Formula & Symmetry & Method & Result \\
\hline
BeCoNiSi & P4$_2$/mmc, tetragonal & r2SCAN, at 300 K with vibrations & phonon-corrected volume V at room temperature from the r2SCAN meta-GGA 9.80 Å³/atom \\
As$_2$MgMn$_3$ & P$\bar{6}$2m, hexagonal & r2SCAN meta-GGA & D$_{calc}$ 5.75 g/cm³; energy relative to competing phases 94 meV per atom; E$_{coh}$ per atom 3.23 eV atom⁻¹; total DOS at the Fermi energy 0.32 per eV per atom \\
Pt$_4$S$_3$Se & P$\bar{4}$m2, tetragonal & r2SCAN+D4 & volume per atom 19 Å³/atom \\
TlAgHgTe$_{2}$ & Pnma & r2SCAN meta-GGA & volume per atom 31 Å³/atom \\
Cu$_2$Pd$_3$Zn & P$\bar{3}$m1, trigonal & r2SCAN meta-GGA & bulk resistivity at room temperature 3 μΩ cm \\
TaNbCN & Pmm2 & DFT (PBEsol) & ν (Hill average) 0.247; longitudinal sound speed in the polycrystalline material 7.163 km s⁻¹; polycrystalline shear wave velocity 4.154 km s⁻¹; Debye temperature from elastic constants 618.1 K \\
Ru$_4$Si$_3$Ti & Im$\bar{3}$m, cubic & PET-OMAD-S (machine-learned potential) & bulk modulus B 249 GPa \\
InTiNbO6 & P42nm & r2SCAN meta-GGA & net magnetization 0.0 μB per atom \\